{"compound": "LaY2Bi3", "space_group": "P-3m1", "method": "r2SCAN+rVV10", "unscreened plasma energy of free electrons [eV]": 1.82, "lowest plasmon [eV]": 12.56, "sunlight absorbed by an opaque piece [%]": 59, "daylight through a 10 nm film [%]": 33, "width of hyperbolic range [eV]": 0.00, "mean interband ε2 from 800 to 2500 nm": 9.7}
{"compound": "Pt3Bi2S2", "space_group": "C2/m", "method": "r2SCAN", "unscreened plasma energy of free electrons [eV]": 3.23, "least unscreened plasma energy over polarisations [eV]": 2.47, "lowest plasmon [eV]": 13.82, "sunlight absorbed by an opaque piece [%]": 49, "daylight through a 10 nm film [%]": 28, "width of hyperbolic range [eV]": 0.00}
{"compound": "Hf5Ti", "space_group": "P-62m", "method": "r2SCAN", "unscreened plasma energy of free electrons [eV]": 3.48, "least unscreened plasma energy over polarisations [eV]": 3.39, "lowest plasmon [eV]": 17.11, "sunlight absorbed by an opaque piece [%]": 42, "daylight through a 10 nm film [%]": 18, "width of hyperbolic range [eV]": 0.00}
{"compound": "YPd9Bi2", "space_group": "P4/mmm", "method": "r2SCAN", "unscreened plasma energy of free electrons [eV]": 2.91, "least unscreened plasma energy over polarisations [eV]": 2.25, "plasmonic quality −ε1/ε2 at 633 nm": 0.05, "sunlight absorbed by an opaque piece [%]": 40, "daylight through a 10 nm film [%]": 17, "width of hyperbolic range [eV]": 0.00}
{"compound": "Mg6Au5As", "space_group": "Immm", "method": "r2SCAN", "unscreened plasma energy of free electrons [eV]": 5.87, "least unscreened plasma energy over polarisations [eV]": 5.43, "lowest plasmon [eV]": 9.59, "plasmonic quality −ε1/ε2 at 633 nm": 1.3, "sunlight absorbed by an opaque piece [%]": 20, "daylight through a 10 nm film [%]": 23}
{"compound": "LaRuIn4", "space_group": "Cmcm", "method": "r2SCAN", "unscreened plasma energy of free electrons [eV]": 3.78, "least unscreened plasma energy over polarisations [eV]": 3.01, "lowest plasmon [eV]": 12.18, "plasmonic quality −ε1/ε2 at 633 nm": 0.10, "sunlight absorbed by an opaque piece [%]": 39, "daylight through a 10 nm film [%]": 22}
{"compound": "GaZr4N2S", "space_group": "P-6m2", "method": "r2SCAN", "unscreened plasma energy of free electrons [eV]": 4.09, "least unscreened plasma energy over polarisations [eV]": 2.30, "lowest plasmon [eV]": 16.22, "plasmonic quality −ε1/ε2 at 633 nm": 0.07, "sunlight absorbed by an opaque piece [%]": 41, "daylight through a 10 nm film [%]": 26}
{"compound": "HfTiZnAl", "space_group": "P4mm", "method": "r2SCAN", "unscreened plasma energy of free electrons [eV]": 3.90, "least unscreened plasma energy over polarisations [eV]": 2.89, "lowest plasmon [eV]": 16.36, "plasmonic quality −ε1/ε2 at 633 nm": 0.00, "sunlight absorbed by an opaque piece [%]": 41, "daylight through a 10 nm film [%]": 24}
{"compound": "La2Rh2Sn", "space_group": "Immm", "method": "r2SCAN", "unscreened plasma energy of free electrons [eV]": 3.83, "least unscreened plasma energy over polarisations [eV]": 2.98, "lowest plasmon [eV]": 11.74, "sunlight absorbed by an opaque piece [%]": 46, "daylight through a 10 nm film [%]": 25, "width of hyperbolic range [eV]": 0.00}
{"compound": "La3Pt4Al2", "space_group": "C2/m", "method": "r2SCAN", "unscreened plasma energy of free electrons [eV]": 3.47, "least unscreened plasma energy over polarisations [eV]": 2.90, "lowest plasmon [eV]": 13.02, "plasmonic quality −ε1/ε2 at 633 nm": 0.28, "sunlight absorbed by an opaque piece [%]": 42, "daylight through a 10 nm film [%]": 35}
{"compound": "Mg2HfPd3", "space_group": "Cmmm", "method": "r2SCAN", "unscreened plasma energy of free electrons [eV]": 5.36, "least unscreened plasma energy over polarisations [eV]": 3.70, "lowest plasmon [eV]": 11.90, "plasmonic quality −ε1/ε2 at 633 nm": 0.46, "sunlight absorbed by an opaque piece [%]": 35, "daylight through a 10 nm film [%]": 30}
{"compound": "YbPt", "space_group": "Pnma", "method": "r2SCAN", "unscreened plasma energy of free electrons [eV]": 2.03, "least unscreened plasma energy over polarisations [eV]": 1.63, "sunlight absorbed by an opaque piece [%]": 46, "daylight through a 10 nm film [%]": 24, "mean interband ε2 from 800 to 2500 nm": 30}
{"compound": "NdRh2Ge2", "space_group": "I4/mmm", "method": "r2SCAN", "unscreened plasma energy of free electrons [eV]": 4.11, "least unscreened plasma energy over polarisations [eV]": 3.38, "lowest plasmon [eV]": 14.50, "plasmonic quality −ε1/ε2 at 633 nm": 0.03, "sunlight absorbed by an opaque piece [%]": 45, "daylight through a 10 nm film [%]": 33}
{"compound": "SmPtGe2", "space_group": "Immm", "method": "r2SCAN", "unscreened plasma energy of free electrons [eV]": 3.48, "least unscreened plasma energy over polarisations [eV]": 2.52, "lowest plasmon [eV]": 15.99, "sunlight absorbed by an opaque piece [%]": 49, "daylight through a 10 nm film [%]": 25, "width of hyperbolic range [eV]": 0.00}
{"compound": "iridium monoboride", "space_group": "P-6m2", "method": "r2SCAN", "unscreened plasma energy of free electrons [eV]": 5.21, "least unscreened plasma energy over polarisations [eV]": 4.01, "lowest plasmon [eV]": 13.03, "sunlight absorbed by an opaque piece [%]": 44, "width of hyperbolic range [eV]": 0.00}
{"compound": "MoIr2", "space_group": "Pnma", "method": "r2SCAN", "unscreened plasma energy of free electrons [eV]": 3.91, "least unscreened plasma energy over polarisations [eV]": 3.54, "lowest plasmon [eV]": 12.81, "sunlight absorbed by an opaque piece [%]": 36, "daylight through a 10 nm film [%]": 9, "width of hyperbolic range [eV]": 0.00}